[r²SCAN+U] Cs3GaNb4W4O24 [P1, triclinic]: shear modulus = 53 GPa, elastic modulus (E) = 135 GPa